[r²SCAN+rVV10] orthorhombic silicon diselenide: linear strain along a (%) per 1% increase in volume = 0.46, axial strain ε_b (%) at a volume strain of 1% = 0.45, relative change in cell parameter c (%) for a relative volume change of 1% = 0.09
[r2SCAN meta-GGA] rhombohedral yttrium niobium oxide (Y6NbO12) (R-3, no. 148) (remark: In frozen waves, with the same functional and other k-points, the mode nearest to the one at 82 cm⁻¹ lies at 115, so that frequency is doubtful): linear strain along a (%) per 1% increase in volume = 0.33, relative change in cell parameter c (%) for a relative volume change of 1% = 0.34
[r2SCAN meta-GGA] tetragonal cadmium beryllium sulfide (Cd4BeS5) (I-4, no. 82): linear strain along a (%) per 1% increase in volume = 0.35, relative change in cell parameter c (%) for a relative volume change of 1% = 0.30
[r2SCAN meta-GGA] delta-WN (P-6m2): linear strain along a (%) per 1% increase in volume = 0.38, relative change in cell parameter c (%) for a relative volume change of 1% = 0.25
[r2SCAN meta-GGA] monoclinic yttrium molybdenum oxide (Y2Mo4O15) (P21/c, no. 14): linear strain along a (%) per 1% increase in volume = 0.45, axial strain ε_b (%) at a volume strain of 1% = 0.10, relative change in cell parameter c (%) for a relative volume change of 1% = 0.37
[r2SCAN meta-GGA] orthorhombic IrF4 (iridium tetrafluoride) (Fdd2, no. 43): linear strain along a (%) per 1% increase in volume = 0.13, axial strain ε_b (%) at a volume strain of 1% = -0.02, relative change in cell parameter c (%) for a relative volume change of 1% = 0.89
[r2SCAN meta-GGA] monoclinic Cu2SiSe3 (Cc, no. 9): linear strain along a (%) per 1% increase in volume = 0.34, axial strain ε_b (%) at a volume strain of 1% = 0.31, relative change in cell parameter c (%) for a relative volume change of 1% = 0.34
[r2SCAN meta-GGA] Hf5Sn4 (P63/mcm): linear strain along a (%) per 1% increase in volume = 0.33, relative change in cell parameter c (%) for a relative volume change of 1% = 0.33
[r2SCAN meta-GGA] monoclinic Sc2S3 (scandium(III) sulfide) (C2/m, no. 12): linear strain along a (%) per 1% increase in volume = 0.32, axial strain ε_b (%) at a volume strain of 1% = 0.30, relative change in cell parameter c (%) for a relative volume change of 1% = 0.38
[r2SCAN meta-GGA] MAX-phase Ti2GaC: linear strain along a (%) per 1% increase in volume = 0.31, relative change in cell parameter c (%) for a relative volume change of 1% = 0.37